Calculated properties

RbLiCuBr₄ (P1̄) was studied in HSE, where its largest absolute integrated magnetization in any Cu atomic sphere equals 0.58 μB.

Na₃Mg₂WO₆ (C2/m) was studied in HSE, where its largest absolute integrated magnetization in any W atomic sphere equals 0.43 μB.

GaTa₄Te₆Se₂ (Imm2) was studied in HSE, where its largest absolute integrated magnetization in any Ta atomic sphere equals 0.18 μB.

Within HSE, HgNb₂Te₄ (P3m1) is found to have a largest absolute integrated magnetization in any Nb atomic sphere of 0.69 μB.

PdAsO₄ (Pnc2) was studied in HSE, where its largest absolute integrated magnetization in any Pd atomic sphere equals 0.57 μB.

Sr3Mn2RhO9 (P-3m1) was studied in HSE, where its largest absolute integrated magnetization in any Mn atomic sphere equals 2.58 μB and its largest absolute integrated magnetization in any Rh atomic sphere equals 0.61 μB.

CaZnVF₆ (P3̄1c) was studied in HSE, where its largest absolute integrated magnetization in any V atomic sphere equals 2.29 μB.

Within HSE, AgNiF₃ (R3̄c) is found to have a largest absolute integrated magnetization in any Ni atomic sphere of 1.75 μB.

Sr₃Ga₂NbO₉ (P3̄m1) was studied in HSE, where its largest absolute integrated magnetization in any O atomic sphere equals 0.31 μB.

Ga₂Al₃O₈ (C2/m) was studied in HSE, where its largest absolute integrated magnetization in any O atomic sphere equals 0.19 μB.

monoclinic FePO₄·2H₂O was studied in HSE, where its largest absolute integrated magnetization in any Fe atomic sphere equals 4.10 μB.

LiCaRuF₆ (P3̄1c) was studied in HSE, where its largest absolute integrated magnetization in any Ru atomic sphere equals 0.67 μB.

Within HSE, Sr₂ZnNbO₆ (R3̄) is found to have a largest absolute integrated magnetization in any O atomic sphere of 0.15 μB and a largest absolute integrated magnetization in any Zn atomic sphere of 0.13 μB.

Within HSE, InWO₄ (P2₁/c) is found to have a largest absolute integrated magnetization in any W atomic sphere of 0.45 μB.

RbLi₂MnCl₆ (P1) was studied in HSE, where its largest absolute integrated magnetization in any Mn atomic sphere equals 3.75 μB.

Within HSE, AgMnO₃ (Im3̄) is found to have a largest absolute integrated magnetization in any Mn atomic sphere of 3.17 μB.

Within HSE, Cu₃Co₃Te₂O₁₆ (P1) is found to have a largest absolute integrated magnetization in any Cu atomic sphere of 1.06 μB, a largest absolute integrated magnetization in any O atomic sphere of 0.56 μB and a largest absolute integrated magnetization in any Co atomic sphere of 0.20 μB.

K₃CaMn₂Cl₉ (P3̄m1) was studied in HSE, where its largest absolute integrated magnetization in any Mn atomic sphere equals 4.45 μB.

Within HSE, CsUI₆ (R3̄) is found to have a largest absolute integrated magnetization in any U atomic sphere of 1.40 μB.

NiCr₃O₆ (R3) was studied in HSE, where its largest absolute integrated magnetization in any Cr atomic sphere equals 2.42 μB and its largest absolute integrated magnetization in any Ni atomic sphere equals 1.68 μB.

Sr₂Fe(CO₃)F₅ (P2₁/c) was studied in HSE, where its largest absolute integrated magnetization in any Fe atomic sphere equals 4.07 μB.

Within HSE, RbCuMn₂Cl₇ (I4̄m2) is found to have a largest absolute integrated magnetization in any Mn atomic sphere of 4.45 μB and a largest absolute integrated magnetization in any Cu atomic sphere of 0.70 μB.

LaFeO₂(O₂) (P1̄) was studied in HSE, where its largest absolute integrated magnetization in any Fe atomic sphere equals 2.49 μB.

Cr₂TiO₅ (C2/c) was studied in HSE, where its largest absolute integrated magnetization in any Cr atomic sphere equals 2.39 μB.